Simulation summary

| Compound | Symmetry | Method | Result |
|---|---|---|---|
| Zr4CN3 | P2/m | HSE06 | cell volume V 97.06 Å³; number of atoms in the cell 8 |
| ScIn2Te4 | R-3m | rev-vdW-DF2 | unit cell volume (hexagonal axes, 21 atoms) 717.8 Å³ |
| Y6Te3Se2S | C2/m | r2SCAN+rVV10 | conventional cell volume 619.2 Å³; number of formula units Z 2 |
| (C4H4N2)(C2N2S)2 | P-1 | r2SCAN+D4 | volume of the unit cell (20 atoms) 262.8 Å³ |
| pseudobrookite CoTi2O5 | - | PBE | unit cell volume (32 atoms) 370.6 Å³ |
| CsLa2AgSe4 | Cmcm | r2SCAN | unit cell volume 1017 Å³; number of formula units Z 4 |
| Ga2O3 | R3m | optB88-vdW | cell volume V (hexagonal axes) 160.5 Å³; number of formula units Z 3 |
| Rb3NiO2 | P42/mnm | r2SCAN | unit cell volume (12 atoms) 287.9 Å³ |
| Pb2Zn5S5Te2 | R3m | r2SCAN | unit cell volume (hexagonal axes, 42 atoms) 1088 Å³ |
| W2Mn4GeSi | P4/mmm | PBEsol | conventional cell volume (8 atoms) 97.11 Å³ |
| ScIrSi | P213 | PBE | cell volume (12 atoms) 221.0 Å³ |
| EuAuAs | P63/mmc | r2SCAN | conventional cell volume (6 atoms) 141.9 Å³ |
| Cs2CuVTe3S | Pbcm | r2SCAN | unit cell volume 1172 Å³; number of atoms in the cell 32 |
| Zr2TiMnAl3 | P6mm | PBEsol | unit cell volume (7 atoms) 116.7 Å³ |
| ZnCNi3 | Pm-3m | PBEsol | conventional cell volume 51.57 Å³; number of formula units Z 1 |
| YScOSe2 | P4/nmm | MACE-MPA-0 (machine-learned potential) | cell volume V 208.6 Å³; number of formula units Z 2 |